Ti8C3N4 [I4/mmm] was studied in r2SCAN, where its conventional cell volume equals 310.5 Å³ and its number of formula units Z equals 2.